Computed values

monoclinic Cs3LaEr2Se6 [C2/m] by DFT-HSE06 (remark: 4f levels left out) → calculated minimum direct band gap 3.07 eV
CuRhO2 [P63/mmc] by DFT-HSE06 → calculated direct gap Eg,dir 3.008 eV